Calculated properties

- tetragonal V2PtSi2 (space group P4/mbm): PBEsol+DMFT electronic heat capacity coefficient γ 11.190 mJ/(mol K²)
- orthorhombic LaPdPt (space group Imma): r²SCAN energy above hull 47 meV/atom, cohesive energy 5.56 eV/atom, states at Fermi level 0.41 per eV per atom, unenhanced Sommerfeld coefficient 2.94 mJ/(mol K²), density 12.22 g/cm³, formation energy with spin-orbit coupling -0.979 eV/atom
- monoclinic Sc2ZnAl2 (space group C2/m): r²SCAN energy above hull 52 meV/atom, cohesive energy 3.77 eV/atom, states at Fermi level 0.60 per eV per atom, unenhanced Sommerfeld coefficient 7.10 mJ/(mol K²), density 3.64 g/cm³
- rhombohedral Ba3Pt7Au2 (space group R-3m): r²SCAN energy above hull 0.0 meV/atom, cohesive energy 5.11 eV/atom, states at Fermi level 0.51 per eV per atom, unenhanced Sommerfeld coefficient 14.5 mJ/(mol K²), density 14.44 g/cm³, formation energy with spin-orbit coupling -0.679 eV/atom
- tetragonal Zr2TiGa (space group P4/mmm): r²SCAN energy above hull 66 meV/atom, cohesive energy 5.06 eV/atom, states at Fermi level 0.43 per eV per atom, unenhanced Sommerfeld coefficient 4.04 mJ/(mol K²), density 6.37 g/cm³
- monoclinic RhNiCu2 (space group C2/m): PBEsol+DMFT electronic heat capacity coefficient γ 20.168 mJ/(mol K²)
- tetragonal Mg2NiF6 (space group P42/mnm): r²SCAN+U vibrational entropy (50 K) 6.3 J/(mol K), vibrational entropy (100 K) 35.1 J/(mol K), vibrational entropy (200 K) 110.7 J/(mol K), vibrational entropy (298 K) 177.3 J/(mol K), vibrational entropy (600 K) 316.8 J/(mol K), vibrational entropy (1000 K) 428.4 J/(mol K)
- orthorhombic LaFe2SbAs (space group Cmcm): PBEsol+DMFT electronic heat capacity coefficient γ 26.045 mJ/(mol K²)
- cubic Co4InSe8 (space group F-43m): r²SCAN energy above hull 53 meV/atom, cohesive energy 3.55 eV/atom, states at Fermi level 0.74 per eV per atom, unenhanced Sommerfeld coefficient 22.8 mJ/(mol K²), density 6.09 g/cm³
- MgHf3N (space group Cmcm): r²SCAN, harmonic, at constant volume harmonic heat capacity at 298 K by r2SCAN 110.5 J/(mol K)
- tetragonal MgCrRh2 (space group P4/mmm): r²SCAN energy above hull 3 meV/atom, cohesive energy 4.35 eV/atom, states at Fermi level 0.57 per eV per atom, unenhanced Sommerfeld coefficient 5.40 mJ/(mol K²), density 8.25 g/cm³
- cubic TiCoCuZn (space group F-43m): PBEsol+DMFT electronic heat capacity coefficient γ 15.560 mJ/(mol K²)
- orthorhombic Sc2AlSi (space group Amm2): r²SCAN energy above hull 55 meV/atom, cohesive energy 4.74 eV/atom, states at Fermi level 0.58 per eV per atom, unenhanced Sommerfeld coefficient 5.48 mJ/(mol K²), density 3.07 g/cm³
- hexagonal ScTiGe (space group P-62m): r²SCAN energy above hull 84 meV/atom, cohesive energy 4.91 eV/atom, states at Fermi level 0.55 per eV per atom, unenhanced Sommerfeld coefficient 3.90 mJ/(mol K²), density 4.92 g/cm³
- PtAl with Ga substituted for 3 of the 12 Al atoms: r²SCAN volume change on forming from the elements -8.83 %, heat of formation -1.002 eV/atom, energy above competing phases -0.00019 eV/atom
- UCoNi (space group Imma): r²SCAN, quasi-harmonic to first order, at constant pressure, with the electrons' part, if any heat capacity at constant pressure at 300 K by r2SCAN 75.6 J/(mol K)